{"compound": "SrTl5", "space_group": "Cmmm", "method": "GGA-PBEsol", "net magnetic moment [μB/formula unit]": 0.00}
{"compound": "CoRh₂IrO₈", "space_group": "P2/m, no. 10", "method": "r²SCAN+U", "net magnetic moment [μB/formula unit]": 0.5}
{"compound": "MgScS₂", "space_group": "R3̄m, no. 166", "method": "r²SCAN", "total spin moment per formula unit [μB]": 0.00}
{"compound": "Li₂MgB₃", "space_group": "P6₃/mmc, no. 194", "method": "rev-vdW-DF2", "magnetic moment [μB per formula unit]": 0.00}
{"compound": "Li₂VF₆", "space_group": "Pnma, no. 62", "method": "r²SCAN+rVV10", "remark": "the magnetic order is undecided", "net magnetic moment [μB per formula unit]": 1.00}
{"compound": "Cd₂AuScTe₄", "space_group": "R3̄m, no. 166", "method": "r²SCAN", "total moment μ_tot [μB per formula unit]": 0.00}
{"compound": "Na₃Cr₄Co₅O₁₆", "space_group": "P1, no. 1", "method": "r²SCAN", "remark": "another spin order may be lower", "magnetic moment [μB/formula unit]": 14.06}
{"compound": "FeTiO3Br", "space_group": "Pmm2", "method": "r²SCAN+U+rVV10", "net moment per formula unit [μB]": 0.00}
{"compound": "SmNiGe", "space_group": "I4₁md, no. 109", "method": "r²SCAN", "remark": "4f moments left out", "net magnetic moment [μB per formula unit]": 0.00}
{"compound": "NiCo₂MnO₆", "space_group": "R3, no. 146", "method": "r²SCAN+U", "net moment per formula unit [μB]": 0.00}
{"compound": "RuO4", "space_group": "P-43n", "method": "HSE06+D3", "magnetic moment [μB per formula unit]": 0.00}
{"compound": "Rb2LiCrO4", "space_group": "Fddd", "method": "r²SCAN+U", "net moment [μB/formula unit]": 0.00}
{"compound": "VCr3Se3S3", "space_group": "P1", "method": "r²SCAN+rVV10", "remark": "not the ground state", "total spin moment per formula unit [μB]": 11.0}
{"compound": "CeCuAl", "space_group": "P6̄2m, no. 189", "method": "rev-vdW-DF2", "M_tot per f.u. [μ_B]": 0.53}
{"compound": "ditellurium pentoxide (Te₂O₅)", "space_group": "P2₁, no. 4", "method": "r²SCAN", "total magnetic moment per formula unit [μB]": 0.00}
{"compound": "La₂(CN₂)NCl", "space_group": "Cmmm, no. 65", "method": "r²SCAN", "total spin moment per formula unit [μB]": 0.00}